Computed values

When LaCoSn2 [Cmcm] is calculated with r2SCAN meta-GGA, the shortest Co–Sn bond length is 2.58 Å, the shortest La–Sn bond length is 3.19 Å and the shortest La–Co bond length is 3.39 Å.

When LaAg [Pnma] is calculated with r2SCAN meta-GGA, the electric field gradient Vzz at La is 8.61 ×10²¹ V/m², the asymmetry parameter of the electric field gradient at La is 0.01, the magnitude of e²qQ/h at the La site is 42.9 MHz, the max. NQR freq. (La) is 9.19 MHz, the electric field gradient Vzz at Ag is -8.52 ×10²¹ V/m² and the asymmetry parameter of the electric field gradient at Ag is 0.07.

When Sc2VO5 [C2] is calculated with r2SCAN+U, the rigidity modulus is 78.5 GPa, the Young's modulus of elasticity is 206 GPa, the transverse contraction ratio is 0.31, the mass per unit volume is 4.16 g/cc, the incompressibility K is 183 GPa and the elastic anisotropy index Aᵁ is 0.42.

We ran r2SCAN+U on MgVO3 [Pnma] and found that its a-axis electron effective mass is 0.61 m_0, its c-axis electron effective mass is 1.4 m_0 and its b-axis electron effective mass is 27 m_0.

When electron transport in BaMg(CO3)2 [R-3c] is calculated with HSE06 + spin-orbit coupling, the peak relaxation-time-normalized power factor at room temperature with S at least 100 μV K⁻¹ in absolute value is 6.3 ×10¹⁰ W/(m K² s).

We ran r2SCAN+rVV10 on Tl2BeI4 [P21] and found that its shortest Be–I bond length is 2.41 Å and its shortest Tl–I bond length is 3.40 Å.

We ran r2SCAN+rVV10 with HSE06 band edges on single-layer α-In2Se3 (octahedral indium down)/titanium nitride (110) (remark: the sheet didn't stay whole; this method failed a lab check: a barrier's change between two contacts, against spectra) and found that its Ec − EF at the interface is -0.056 eV and its EF − Ev at the interface is 1.594 eV.

When K2TlNpO6 [Fm-3m] is calculated with r2SCAN meta-GGA, the E_hull is 46 meV/atom, the energy of cohesion is 4.58 eV/atom, the mass per unit volume is 6.66 g/cc and the DFT+SOC formation energy is -2.085 eV/atom.

When EuRuGa [P4/nmm] is calculated with r2SCAN meta-GGA, the shortest Ru–Ga bond length is 2.50 Å and the shortest Eu–Ru bond length is 3.03 Å.

When Sc6Pd5Zn [Cmmm] is calculated with r2SCAN meta-GGA, the CIELAB lightness L* is 71, the a* coordinate in CIELAB color space is 6, the CIELAB b* (+ yellow, − blue) is 25 and the chroma in the CIE L*a*b* colour space is 26.

We ran r2SCAN+rVV10 with HSE06 band edges on Ni on Sn's site in BaZnSnS4 [Fdd2] (site 16b at 0.07 0.38 0.29) (remark: further charges may be stable) and found that its (+/2+) thermodynamic transition level above the valence band edge is 0.12 eV, its (+/2+) thermodynamic transition level below the conduction band edge is 3.30 eV, its (0/+) thermodynamic transition level above the valence band edge is 0.51 eV, its donor ionization energy (0/+) is 2.90 eV, its acceptor ionization energy (-/0) is 1.22 eV and its (-/0) thermodynamic transition level below the conduction band edge is 2.20 eV.

When Ga vacancy in Zn2GaO2N [Cmc21] is calculated with r2SCAN with HSE06 band edges, the (-/+) thermodynamic transition level above the valence band edge is 1.89 eV and the (-/+) thermodynamic transition level below the conduction band edge is 0.74 eV.

When single-layer tin monoxide/iron(100) is calculated with r2SCAN+rVV10 with HSE06 band edges (remark: the sheet didn't stay whole; this method failed a lab check: a barrier's change between two contacts, against spectra), the Ec − EF at the interface is 2.189 eV and the EF − Ev at the interface is 1.799 eV.

We ran r2SCAN meta-GGA on CoTi3S6 [P-31c] and found that its ⟨q_Bader⟩(Co) is 0.80 e, its ⟨q_Bader⟩(Ti) is 1.78 e and its ⟨q_Bader⟩(S) is -1.02 e.

When MgV2O4 [C2/c] is calculated with r2SCAN+U shifted to the HSE06 gap, the zero-frequency electronic refractive index is 2.11, the ε∞ is 4.47, the refractive index n (λ = 589 nm) is 2.24, the optical birefringence (λ → ∞) is 0.173, the birefringence value (Δn) at λ = 589 nm is 0.270 and the Abbe number is 8.2.

We ran r2SCAN+rVV10 on K2AcUS4 [P2/m] and found that its μ0M is 0.15 T.

We ran r2SCAN meta-GGA on WNiRh2 [Pmmn] and found that its plasma frequency is 3.49 eV, its root-mean-square Fermi velocity is 2.95 ×10⁵ m/s, its bulk resistivity × electron mean free path is 13.6 ×10⁻¹⁶ Ω m², its lowest Drude plasma frequency is 2.86 eV, its plasma frequency along the direction where it is highest is 4.00 eV and its best-axis ρλ is 10.9 ×10⁻¹⁶ Ω m².

When BeGa2Se4 [I-42m] is calculated with r2SCAN meta-GGA, the r2SCAN high-frequency relative permittivity is 6.81.

We ran r2SCAN meta-GGA on PdIn2Ga3 [P63/mmc] and found that its bare conduction-electron plasma energy Ep is 7.11 eV, its lowest bare plasma energy over all polarisations is 5.68 eV, its ħω of the lowest plasmon is 12.85 eV, its localized surface plasmon resonance quality factor −ε1/ε2 at 633 nm is 1.3, its absorptance averaged over the solar spectrum in the opaque limit is 18 % and its visible transmittance T_vis at a film thickness of 10 nm is 12 %.

When Cd2MgSTe2 [Cm] is calculated with DFT (PBEsol) (remark: doubtful), the static dielectric constant κ is 10.1.

We ran r2SCAN meta-GGA on L12 MnPd3 [Pm-3m] and found that its net magnetic moment μ is 0.00 μB/atom.

We ran PET-OMat-S (machine-learned potential) on Co2Ti3Ge4 [C2/m] and found that its enthalpy of formation is -0.47 eV/atom.

When RbAgTe [P-6m2] is calculated with PET-OMAD-S (machine-learned potential), the lowest zone-centre optic mode frequency (negative when imaginary) is 57.87 1/cm.

We ran r2SCAN meta-GGA on perovskite-type YRh3B and found that its enthalpy of formation is -0.83 eV/atom.